DFT results

crystal, space group, theory, remark, result
Cu9In4 with Ag on 18 of 36 Cu sites and Zn on 8 of 16 In sites, -, DFT-r2SCAN, it fails the test of stability, volume change on forming from the elements -3.42 %; heat of formation -0.00943 eV/atom; energy above competing phases 0.052 eV/atom
ScFe4B, P6/mmm, DFT-r2SCAN, -, energy above hull 87 meV/atom; cohesive energy 4.99 eV/atom; states at Fermi level 0.38 per eV per atom; unenhanced Sommerfeld coefficient 5.34 mJ/(mol K²); density 6.26 g/cm³
Co2 Mg3 Nb3, P-62m, PBEsol+DMFT, -, electronic heat capacity coefficient γ 20.392 mJ/(mol K²)
Au1 Cu1 Zn3, P21/m, DFT-r2SCAN, -, energy above hull 58 meV/atom; cohesive energy 2.46 eV/atom; states at Fermi level 0.23 per eV per atom; unenhanced Sommerfeld coefficient 2.75 mJ/(mol K²); density 10.47 g/cm³; formation energy with spin-orbit coupling -0.115 eV/atom
Ni3 Pd1, P63/mmc, PBEsol+DMFT, -, electronic heat capacity coefficient γ 121.24 mJ/(mol K²)
B2 AlRu, -, DFT-PBEsol, -, mean linear thermal expansion coefficient at 300 K 7.869 10⁻⁶/K; mean Grüneisen parameter at 300 K 1.822; heat capacity at constant pressure at 300 K 45.88 J/(mol K); entropy at 298.15 K 51.04 J/(mol K)
Hf2 Rh1 Zr1, P4/mmm, PBEsol+DMFT, -, electronic heat capacity coefficient γ 9.012 mJ/(mol K²)
Ca3Pt2As3, Cmcm, DFT-r2SCAN, -, energy above hull 35 meV/atom; cohesive energy 4.43 eV/atom; states at Fermi level 0.24 per eV per atom; unenhanced Sommerfeld coefficient 4.48 mJ/(mol K²); density 6.97 g/cm³; formation energy with spin-orbit coupling -1.134 eV/atom